With r²SCAN+rVV10, we obtain for cubic antiperovskite Ca<sub>3</sub>PN a vertical energy gap from the conduction band edge to the next band up of 0.00 eV, a minimum splitting between the top two valence bands near the VBM of 0.00 eV, a lowest hole effective mass in any crystal direction of 0.44 m0, a largest principal effective mass of holes of 0.44 m0, an abs(E<sub>v</sub>↑ − E<sub>v</sub>↓) of 0.00 eV and an energy separation between the highest and second-highest valence bands at the VBM k-point of 0.00 eV.